DFT results

Ca$_3$MgFe$_2$(CO$_3$)$_6$ in P$\bar{1}$, #2, for T = 300 K | r2SCAN+U | frequency at 50% cumulative lattice thermal conductivity for 100 nm grains: 89 1/cm | frequency at 90% cumulative lattice thermal conductivity for 100 nm grains: 199 1/cm
Zr$_4$AlN$_2$ in Cmcm, #63 | r2SCAN | cell volume per atom: 16.4 Å³ per atom
K₂HfRuO₆ in Fm3̄m, on the lattice of K2NbRuO6 | HSE06 (remark: doubtful: a missing or small moment may come from starting with too little spin, or none) | electronic DOS in a window of about ±0.2 eV centered on the Fermi energy: 0.405 states/eV per atom
Co5Si in P4/mmm | r2SCAN | principal EFG component V$_{zz}$ at the Si site: -1.61 ×10²¹ V/m² | asymmetry parameter η of the Si EFG tensor: 0.00
MgZr4Co5 in P4/mmm | r2SCAN | ε′(633 nm): 7.8 | imaginary part of the dielectric function at 633 nm: 18
LaHPo in P-6m2, Ti on La's site, in the growth that favours it most | r2SCAN with HSE06 band edges | formation energy for E$_F$ in the middle of the band gap: 2.27 eV
Bi$_4$O$_4$Se$_3$ in Amm2, #38 | r2SCAN | pressure coefficient dω/dp of the highest optical phonon: 3.0 cm-1/GPa | Gruneisen parameter of the highest phonon mode: 0.54 | smallest Gruneisen parameter of phonon modes at 50 cm-1 and above: -0.41 | bulk modulus B: 75 GPa
Ag$_2$SnSe$_3$ in Fdd2, #43 | r2SCAN+rVV10 | G: 10.3 GPa | modulus of elasticity in tension: 28.4 GPa | Poisson's ratio (μ): 0.38 | density: 6.02 g/cm^3 | B: 39.7 GPa | universal anisotropy index (5G_V/G$_R$ + K$_V$/K$_R$ − 6): 2.1; vs expt.: Ag2SnSe3 (cubic): density 7.02 g/cm³ (synthesized at 6.5 GPa and 1000 C)
TiTaV$_2$O$_6$ in R3, #146, Mo$_\text{V}$ defect (site 1 of 2), 1 of 8 replaced | rMS-RPBEl (remark: doubtful: the average over energy may be far from the value at the Fermi level itself, and can even change the other way) | electronic DOS in a window of about ±0.4 eV centered on the Fermi energy: 0.304 states/eV per atom
DyMo6S8 in R-3 | r2SCAN (remark: metallic, and in good metals electrons carry most of the heat) | B/G: 2.02 | longitudinal sound velocity: 5.14 km/s | transverse sound velocity: 2.81 km/s | average speed of sound: 3.13 km/s | Debye temperature (Θ$_D$): 355 K | κ$_{min}$: 0.87 W/m-K
Heusler ScPd2In in Fm-3m, (111) surface, ending in Pd over In | r2SCAN | WF: 4.22 eV
BiPtO3 in P21/m | r2SCAN | average volume of bismuth atoms by Bader partitioning: 17.2 Å³ | average volume of platinum atoms by Bader partitioning: 15.2 Å³ | average volume of oxygen atoms by Bader partitioning: 11.2 Å³
SrLaFeRuO$_6$ in Pc, #7 | r2SCAN+U | cell volume per atom: 12.2 Å³ per atom
ordered Ba$_{0.75}$Sr$_{0.25}$O in Cmmm, #65, K$_\text{Ba}$ defect, 2a site (0, 0, 0), most favorable growth conditions for the defect | r2SCAN with HSE06 band edges (remark: further charges may be stable) | charge-state +1 formation energy (E$_F$ at the VB maximum): 1.01 eV
YMgNi$_2$ in Amm2, #38, interstitial Ni diffusion, path: the easiest that leads in all three directions | r2SCAN on a learned potential's paths | activation energy for migration in all three dimensions: 1.14 eV
Li$_2$IrSi$_3$ in P6$_3$/mmc, #194 | r2SCAN | formation enthalpy: -0.51 eV atom⁻¹
antifluorite Rb2S in Fm-3m, (331) surface, ending in Rb over S | r2SCAN+rVV10 | out-of-plane displacement of outer rubidium atoms (positive away from the slab centre): 0.02 Å
CoZr$_3$S$_6$ in R$\bar{3}$, #148 | r2SCAN | magnitude of the S quadrupole coupling constant: 5.05 MHz | highest S NQR frequency: 2.62 MHz
Sc$_2$Rh$_6$P in Fm$\bar{3}$m, #225 | r2SCAN | unscreened plasma energy of the conduction electrons: 4.30 eV | lowest-energy plasmon: 10.48 eV | percentage of solar radiation absorbed by an opaque slab: 42 % | luminous transmittance T$_{lum}$ for a 10 nm thin film: 17 % | average interband ε₂ between 800 and 2500 nm: 25
Eu$_2$NiCuAs$_2$ in P$\bar{6}$m2, #187 | PBEsol | magnetic moment: 2.24 μB/atom
In-W-O glass (cation ratio In:W = 94:6) | r2SCAN+rVV10 (remark: a learned potential made the glass) | density: 6.946 g/cm^3 | modulus of elasticity in tension: 103.861 GPa | mean cationic coordination number ⟨CN⟩: 5.639 | average bond distance: 2.145 Å | formation energy per atom (E$_{form}$): -1.832 eV atom⁻¹
AcMn$_3$Cr$_4$O$_{12}$ in Im$\bar{3}$, #204 | r2SCAN+U | size of the spin moment per manganese atom with spin-orbit interaction included: 3.39 μB | size of the spin moment per chromium atom with spin-orbit interaction included: 2.38 μB
MgCdGe$_2$As$_4$ in I$\bar{4}$, #82, Sb$_\text{Ge}$ defect, Wyckoff position 2d (0, 0.5, 0.75), growth conditions most favorable for the defect | r2SCAN+rVV10 with HSE06 band edges | charge-state +1 formation energy (E$_F$ at the VB maximum): 0.18 eV | charge-state 0 formation energy (E$_F$ at the VB maximum): 1.28 eV | charge-state -1 formation energy (E$_F$ at the VB maximum): 2.54 eV
C24H34O6 in C2 | r2SCAN+rVV10 | calculated bandgap energy: 3.98 eV